First-principles data

crystal	symmetry	functional	band gap energy E_g at T = 300 K (r2SCAN) [eV]
Ag2BeGeS4	I-4	r²SCAN	1.75